Formula & Space group & Functional & Remark & Result \\
\hline
lithium metavanadate & P2$_{1}$/c, no. 14 & r2SCANh & - & unit cell volume 469.2 Å³; number of formula units Z 8 \\
lithium peroxide & P$\bar{6}$m2, no. 187 & HSE06 & - & volume of the conventional unit cell (4 atoms) 32.84 Å³ \\
thallium bismuth selenide & R$\bar{3}$m, no. 166 & optB88-vdW & - & unit cell volume (hexagonal axes, Z = 3) 372.5 Å³ \\
MnIr$_{2}$Al$_{4}$ & R$\bar{3}$m, no. 166 & MACE-MPA-0 (machine-learned potential) & - & unit cell volume (hexagonal axes) 315.8 Å³; number of atoms in the cell 21 \\
Th$_{2}$Rh$_{2}$Pb & Immm, no. 71 & r²SCAN & - & volume of the conventional unit cell 231.1 Å³; number of atoms in the cell 10 \\
Hg$_{3}$Zn$_{3}$S$_{5}$Se & P3m1, no. 156 & PBEsol & doubtful: two programs disagree under PBEsol & unit cell volume (Z = 1) 272.1 Å³ \\
PdTeO$_{3}$ & P2$_{1}$/m, no. 11 & rVV10 & - & volume of the unit cell (10 atoms) 156.8 Å³ \\
rhodium silicide & P2$_{1}$/c, no. 14 & HSE06 & - & volume of the unit cell 103.6 Å³; number of atoms in the cell 8 \\